r²SCAN gives GaCu$_{2}$BaSe$_{4}$ (space group I-42m) a volume of 24 Å³ per atom.

HSE gives ordered AgAu$_{2}$Ga$_{1.5}$Al$_{1.5}$O$_{6}$ (space group C2/m) a volume of 12 Å³ per atom.

r2SCAN+rVV10 gives NaSr4GaAs2Te3 (space group P21/c) a volume of 31 Å³ per atom.

DFT-LDA gives Ni$_{2}$CoMgC (space group P4/mmm) a volume of 10 Å³ per atom.

r²SCAN predicts that Ba5Au4 (space group P21/c) has a volume of 36 Å³ per atom.

PET-MAD-S 1.6 (machine-learned potential) predicts that ordered In$_{0.75}$Ga$_{0.25}$As$_{0.5}$Sb$_{0.5}$ (space group Fmm2) (-1.5% biaxial strain in the (001) plane) has a volume of 30 Å³ per atom.

GGA-PBEsol gives PbCu16Be7Ge7SiSe32 (space group P-42m) a volume of 20 Å³ per atom.

r²SCAN gives CrCm6Si2S14 (space group P3) a volume of 22 Å³ per atom.